Simulation summary

compound	symmetry	functional	remark	result
ordered Si₀.₂₅Ge₀.₇₅O₂	P-4, no. 81	r²SCAN50	-	cell volume V 189.5 Å³; number of atoms in the cell 12
chalcopyrite CuBSe₂	I-42d, no. 122	vdW-DF-cx	-	cell volume V (16 atoms) 277.8 Å³
CsCl-type CsAu	Pm-3m, no. 221	r2SCAN	-	cell volume V (Z = 1) 78.46 Å³
LiInO₂	R-3m, no. 166	ωB97X	-	cell volume V (hexagonal axes, 12 atoms) 161.8 Å³; volume per atom 13.49 Å³
Ga2AlBP4	R3m	AM05	-	cell volume V (hexagonal axes) 432.9 Å³; number of atoms in the cell 24
ordered InP₀.₂₅As₀.₇₅	Pmm2, no. 25	PBEsol	-	cell volume V 220.2 Å³; number of atoms in the cell 8
AgSi₂P₃	Cm, no. 8	r²SCANh	-	cell volume V 231.6 Å³; number of atoms in the cell 12
Ag₂MnC₂O₆	P2₁/c, no. 14	PBE+U	-	cell volume V 367.2 Å³; number of atoms in the cell 22
TiRhGa	P6₃/mmc, no. 194	r²SCAN+rVV10	-	cell volume V 86.40 Å³; number of formula units Z 2
Ga2B3	P-1	r2SCAN	-	cell volume V 986.4 Å³; number of atoms in the cell 80
ScGaO₃	Pcca, no. 54	HSE06	-	cell volume V (20 atoms) 233.4 Å³
WMoS₃Te	P2₁/m, no. 11	vdW-DF-C09	-	cell volume V (12 atoms) 233.8 Å³
CsCu₂PaSe₄	C2/m, no. 12	r2SCAN	-	cell volume V (16 atoms) 459.5 Å³
LuLi₂GaS₄	I-4, no. 82	r2SCAN	-	cell volume V (Z = 2) 356.1 Å³
BaRhBi₃	I4mm, no. 107	PBE	-	cell volume V (Z = 2) 309.2 Å³
Pb₅SnS₄Se₂	P-3m1, no. 164	SOGGA	-	cell volume V (12 atoms) 309.3 Å³; volume per atom 25.78 Å³
bunsenite (NiO)	-	rigid-ion Morse (force field)	not the ground state	cell volume V 73.54 Å³; number of formula units Z 4
In₃GaTe₃Se	Immm, no. 71	PBEsol	-	cell volume V 429.3 Å³; number of formula units Z 2
Ga₂CO	R-3m, no. 166	MACE-MPA-0 (machine-learned potential)	-	cell volume V (hexagonal axes, 12 atoms) 127.2 Å³
Sr₃InO	Pm-3m, no. 221	PBEsol	-	cell volume V 136.2 Å³; number of atoms in the cell 5
MgHg2	I4/mmm	r2SCAN	-	cell volume V (Z = 2) 130.3 Å³; volume per atom 21.72 Å³
CuInZr₂S₆	P-1, no. 2	r²SCAN+rVV10	-	cell volume V (20 atoms) 431.2 Å³
Ir₇Cu	Fm-3m, no. 225	WC	-	cell volume V 446.1 Å³; number of atoms in the cell 32
V₂Co₄PtGeSi₄	I4mm, no. 107	PET-OMat-S (machine-learned potential)	-	cell volume V (Z = 2) 288.1 Å³
Hf₂CoIn	C2/m, no. 12	r2SCAN	-	cell volume V (Z = 4) 308.3 Å³
Tb₄Co₂C₃	P2/m, no. 10	r2SCAN	-	cell volume V (Z = 2) 321.7 Å³
In5P3Te3	Cm	r²SCAN+rVV10	-	cell volume V 657.6 Å³; number of atoms in the cell 22
AlGaSeS	Pm, no. 6	r²SCAN+D3(BJ)	-	cell volume V 186.3 Å³; number of formula units Z 2; volume per atom 23.28 Å³
NbRh	P4/mmm, no. 123	PBEsol	-	cell volume V 30.72 Å³; number of formula units Z 1
Hf₆FeCo₅	Immm, no. 71	r2SCAN	-	cell volume V 380.6 Å³; number of formula units Z 2
Ca₈Mg₂In	Imm2, no. 44	r2SCAN	-	cell volume V (22 atoms) 793.8 Å³; volume per atom 36.08 Å³
MgHfPtZn	F-43m, no. 216	BEEF-vdW	-	cell volume V (Z = 4) 278.7 Å³